[r²SCAN] BaNi4As2 in Cmmm: unscreened plasma energy of free electrons = 2.96 eV, least unscreened plasma energy over polarisations = 2.18 eV, lowest plasmon = 11.69 eV, plasmonic quality −ε1/ε2 at 633 nm = 0.22, sunlight absorbed by an opaque piece = 44 %, daylight through a 10 nm film = 31 %
[r²SCAN] SrPdSbO6 in P312: unscreened plasma energy of free electrons = 0.83 eV, lowest plasmon = 5.46 eV, sunlight absorbed by an opaque piece = 83 %, daylight through a 10 nm film = 89 %, width of hyperbolic range = 0.00 eV, mean interband ε2 from 800 to 2500 nm = 4.0
[r²SCAN] SrCaMg2Ni in P4/mmm: unscreened plasma energy of free electrons = 3.81 eV, least unscreened plasma energy over polarisations = 3.57 eV, lowest plasmon = 10.33 eV, plasmonic quality −ε1/ε2 at 633 nm = 0.24, sunlight absorbed by an opaque piece = 43 %, daylight through a 10 nm film = 36 %
[r²SCAN] half-Heusler NiZnSb: unscreened plasma energy of free electrons = 6.77 eV, lowest plasmon = 15.92 eV, sunlight absorbed by an opaque piece = 39 %, daylight through a 10 nm film = 30 %, mean interband ε2 from 800 to 2500 nm = 6.2